G0W0@r²SCAN gives CsGeHgK (No. 40) an electron energy at the onset of rapid impact ionization from G0W0 of 2.4 eV, a one-shot GW band gap adopted for the impact-ionization rate calculation of 0.88 eV, an onset energy of fast impact ionization for holes (G0W0) of 1.4 eV and a G0W0 electron lifetime at 15 eV above the CBM of 0.45 fs.